Simulation summary

YOF [P21/c] by DFT (r2SCAN) → vibrational free energy (50 K) 55 meV/atom, vibrational free energy (100 K) 54 meV/atom, vibrational free energy (200 K) 44 meV/atom, vibrational free energy (298 K) 26 meV/atom, vibrational free energy (600 K) -69 meV/atom, vibrational free energy (1000 K) -251 meV/atom
Mg2Ga2Se3S2 [P-3m1] by r2SCAN+rVV10 → vibrational free energy (50 K) 36 meV/atom, vibrational free energy (100 K) 32 meV/atom, vibrational free energy (200 K) 15 meV/atom, vibrational free energy (298 K) -12 meV/atom, vibrational free energy (600 K) -138 meV/atom, vibrational free energy (1000 K) -364 meV/atom
BaFe2(SeO3)4 [P2/c] by r2SCAN+U → vibrational free energy (50 K) 65 meV/atom, vibrational free energy (100 K) 63 meV/atom, vibrational free energy (200 K) 51 meV/atom, vibrational free energy (298 K) 32 meV/atom, vibrational free energy (600 K) -63 meV/atom, vibrational free energy (1000 K) -244 meV/atom
Ca1 P2 Si1 [P4_12_12, no. 92] by DFT (r2SCAN) → vibrational free energy (50 K) 48 meV/atom, vibrational free energy (100 K) 46 meV/atom, vibrational free energy (200 K) 33 meV/atom, vibrational free energy (298 K) 12 meV/atom, vibrational free energy (600 K) -94 meV/atom, vibrational free energy (1000 K) -292 meV/atom
HgZnTe2 [Pna21] by r2SCAN+rVV10 → vibrational free energy (50 K) 17 meV/atom, vibrational free energy (100 K) 9 meV/atom, vibrational free energy (200 K) -23 meV/atom, vibrational free energy (298 K) -67 meV/atom, vibrational free energy (600 K) -245 meV/atom, vibrational free energy (1000 K) -540 meV/atom
CaMgSnO4 [Imma] by DFT (r2SCAN) → vibrational free energy (50 K) 66 meV/atom, vibrational free energy (100 K) 64 meV/atom, vibrational free energy (200 K) 57 meV/atom, vibrational free energy (298 K) 42 meV/atom, vibrational free energy (600 K) -41 meV/atom, vibrational free energy (1000 K) -206 meV/atom
cesium zinc hydride Cs2ZnH4 [Pnma, no. 62] by DFT (r2SCAN) → vibrational free energy (50 K) 96 meV/atom, vibrational free energy (100 K) 91 meV/atom, vibrational free energy (200 K) 73 meV/atom, vibrational free energy (298 K) 49 meV/atom, vibrational free energy (600 K) -57 meV/atom, vibrational free energy (1000 K) -247 meV/atom